Calculated properties

cubic Rb4BrCl3 (Pm-3m) by PET-OMAD-S (machine-learned potential) → mean linear thermal expansion coefficient at 300 K 40.84 10⁻⁶/K, mean Grüneisen parameter at 300 K 1.678, heat capacity at constant pressure at 300 K 208.72 J/(mol K), entropy at 298.15 K 398.88 J/(mol K)
fcc Hf by DFT-PBEsol → mean linear thermal expansion coefficient at 300 K 7.638 10⁻⁶/K, mean Grüneisen parameter at 300 K 1.257, heat capacity at constant pressure at 300 K 25.77 J/(mol K), entropy at 298.15 K 48.19 J/(mol K) [expt.: Hf (P63/mmc): Grüneisen parameter 0.98; Hf (hexagonal, P63/mmc): heat capacity 6.15 cal/(mol K) (298 K), standard entropy 10.41 cal/(mol K) (298 K); Hf (phase not stated): linear thermal expansion coefficient 5.9 10⁻⁶/K (polycrystal, 273 to 1273 K, iodide crystal bar)]